{"formula": "NbCu2", "sg": "P6/mmm", "xc": "phonons alone in r2SCAN, at 300 K", "electron mean free path λ at 300 K (r2SCAN, with any SOC correction) [nm]": 14.7, "phonon-limited electrical resistivity at 300 K (r2SCAN, including any spin-orbit correction) [μΩ·cm]": 9.70}
{"formula": "Mg2Pt", "sg": "I4/mcm", "xc": "the Boltzmann equation for a metal (on r2SCAN's electron-phonon coupling, with PBEsol's spin-orbit correction)", "electron mean free path λ at 300 K (r2SCAN, with any SOC correction) [nm]": 21.3, "phonon-limited electrical resistivity at 300 K (r2SCAN, including any spin-orbit correction) [μΩ·cm]": 12.15, "line resistivity at 8 nm linewidth and 300 K (square cross-section, r2SCAN with any spin-orbit coupling correction) [μΩ·cm]": 43.1, "Drude scattering time τ at 300 K [fs]": 23.4, "r2SCAN electrical resistivity anisotropy ratio (max/min, including any SOC correction)": 1.54, "minimum over directions of the phonon-limited resistivity ρ at 300 K (r2SCAN, with SOC correction if any) [μΩ·cm]": 10.74}
{"formula": "KYCu2P2", "sg": "P-3m1", "xc": "phonons alone in r2SCAN, at 300 K", "electron mean free path λ at 300 K (r2SCAN, with any SOC correction) [nm]": 10.6, "phonon-limited electrical resistivity at 300 K [μΩ·cm]": 65.43}